With r2SCAN, we obtain for alpha-Ga₄GeO₈ a shortest O–X distance (X in the first shell) of 1.826 Å and a maximum first-shell O–neighbour separation r_max of 2.081 Å.